Within r²SCAN, tetragonal Ta2CuAu (P4mm) is found to have an unscreened Drude plasma energy of 6.17 eV, a minimum unscreened plasma energy over polarizations of 4.97 eV, a lowest plasmon energy of 16.12 eV, a plasmonic figure of merit −ε′/ε″ at 633 nm of 0.09, an absorptance averaged over the solar spectrum in the opaque limit of 37 % and a light transmittance τv of a 10 nm layer of 20 %. tetragonal La4Ag3Ga (P4/mmm) was studied in r²SCAN, where its unscreened Drude plasma energy equals 3.50 eV, its minimum unscreened plasma energy over polarizations equals 2.57 eV, its lowest plasmon energy equals 10.92 eV, its plasmonic figure of merit −ε′/ε″ at 633 nm equals 0.32, its absorptance averaged over the solar spectrum in the opaque limit equals 40 % and its light transmittance τv of a 10 nm layer equals 31 %. Within r²SCAN, HfZr2 (P-62m) is found to have an unscreened Drude plasma energy of 3.74 eV, a lowest plasmon energy of 9.69 eV, a plasmonic figure of merit −ε′/ε″ at 633 nm of 0.05, an absorptance averaged over the solar spectrum in the opaque limit of 39 %, a light transmittance τv of a 10 nm layer of 15 % and a hyperbolic window width of 0.00 eV. Within r²SCAN, tetragonal TaRh3Ga2 (P4/mmm) is found to have an unscreened Drude plasma energy of 5.28 eV, a minimum unscreened plasma energy over polarizations of 5.09 eV, a lowest plasmon energy of 21.37 eV, an absorptance averaged over the solar spectrum in the opaque limit of 43 %, a light transmittance τv of a 10 nm layer of 21 % and a hyperbolic window width of 0.00 eV. hexagonal ZrRhGa (P-62m) was studied in r²SCAN, where its unscreened Drude plasma energy equals 3.16 eV, its minimum unscreened plasma energy over polarizations equals 2.38 eV, its lowest plasmon energy equals 16.98 eV, its absorptance averaged over the solar spectrum in the opaque limit equals 47 %, its light transmittance τv of a 10 nm layer equals 16 % and its hyperbolic window width equals 0.00 eV. cubic Ba3CaAu (Pm-3m) was studied in r²SCAN, where its unscreened Drude plasma energy equals 2.40 eV, its lowest plasmon energy equals 3.61 eV, its width of the transparency window above the plasmon equals 0.00 eV, its plasmonic figure of merit −ε′/ε″ at 633 nm equals 1.6, its absorptance averaged over the solar spectrum in the opaque limit equals 35 % and its light transmittance τv of a 10 nm layer equals 63 %. tetragonal La5AuGa4 (P4/mmm) was studied in r²SCAN, where its unscreened Drude plasma energy equals 3.07 eV, its minimum unscreened plasma energy over polarizations equals 2.32 eV, its lowest plasmon energy equals 12.31 eV, its plasmonic figure of merit −ε′/ε″ at 633 nm equals 0.29, its absorptance averaged over the solar spectrum in the opaque limit equals 37 % and its light transmittance τv of a 10 nm layer equals 21 %. Within r²SCAN, orthorhombic Y4Pd3Si (Pmm2) is found to have an unscreened Drude plasma energy of 3.19 eV, a minimum unscreened plasma energy over polarizations of 1.86 eV, a lowest plasmon energy of 12.82 eV, a plasmonic figure of merit −ε′/ε″ at 633 nm of 0.18, an absorptance averaged over the solar spectrum in the opaque limit of 44 % and a light transmittance τv of a 10 nm layer of 32 %. trigonal HfCrAs2 (P-3m1) was studied in r²SCAN, where its unscreened Drude plasma energy equals 3.00 eV, its minimum unscreened plasma energy over polarizations equals 2.26 eV, its lowest plasmon energy equals 19.10 eV, its absorptance averaged over the solar spectrum in the opaque limit equals 50 %, its light transmittance τv of a 10 nm layer equals 37 % and its hyperbolic window width equals 0.00 eV. orthorhombic Li4AgAl (Immm) was studied in r²SCAN, where its unscreened Drude plasma energy equals 5.52 eV, its minimum unscreened plasma energy over polarizations equals 4.24 eV, its lowest plasmon energy equals 9.79 eV, its plasmonic figure of merit −ε′/ε″ at 633 nm equals 1.5, its absorptance averaged over the solar spectrum in the opaque limit equals 24 % and its light transmittance τv of a 10 nm layer equals 45 %. trigonal Hf2Pd4ZnAl (P-3m1) was studied in r²SCAN, where its unscreened Drude plasma energy equals 4.80 eV, its minimum unscreened plasma energy over polarizations equals 4.08 eV, its lowest plasmon energy equals 13.45 eV, its plasmonic figure of merit −ε′/ε″ at 633 nm equals 0.10, its absorptance averaged over the solar spectrum in the opaque limit equals 45 % and its light transmittance τv of a 10 nm layer equals 46 %. tetragonal TiTa2Nb (P4/mmm) was studied in r²SCAN, where its unscreened Drude plasma energy equals 5.95 eV, its minimum unscreened plasma energy over polarizations equals 5.53 eV, its lowest plasmon energy equals 13.62 eV, its plasmonic figure of merit −ε′/ε″ at 633 nm equals 0.71, its absorptance averaged over the solar spectrum in the opaque limit equals 32 % and its light transmittance τv of a 10 nm layer equals 41 %. monoclinic Sr3Mg2Bi4 (C2/m) was studied in r2SCAN+rVV10, where its unscreened Drude plasma energy equals 2.32 eV, its minimum unscreened plasma energy over polarizations equals 0.94 eV, its lowest plasmon energy equals 10.65 eV, its absorptance averaged over the solar spectrum in the opaque limit equals 60 %, its light transmittance τv of a 10 nm layer equals 43 % and its hyperbolic window width equals 0.08 eV. Within r²SCAN, monoclinic LaAuGa (C2/m) is found to have an unscreened Drude plasma energy of 3.52 eV, a minimum unscreened plasma energy over polarizations of 2.99 eV, a lowest plasmon energy of 12.46 eV, a plasmonic figure of merit −ε′/ε″ at 633 nm of 0.08, an absorptance averaged over the solar spectrum in the opaque limit of 44 % and a light transmittance τv of a 10 nm layer of 28 %. tetragonal SrAg2SnSi (I4mm) was studied in r²SCAN, where its unscreened Drude plasma energy equals 5.26 eV, its minimum unscreened plasma energy over polarizations equals 4.86 eV, its lowest plasmon energy equals 12.20 eV, its absorptance averaged over the solar spectrum in the opaque limit equals 47 %, its light transmittance τv of a 10 nm layer equals 38 % and its hyperbolic window width equals 0.00 eV. tetragonal Bi3Ni18AsS16 (I4/mmm) was studied in r²SCAN, where its unscreened Drude plasma energy equals 1.77 eV, its minimum unscreened plasma energy over polarizations equals 1.53 eV, its lowest plasmon energy equals 21.02 eV, its plasmonic figure of merit −ε′/ε″ at 633 nm equals 0.07, its absorptance averaged over the solar spectrum in the opaque limit equals 44 % and its light transmittance τv of a 10 nm layer equals 27 %.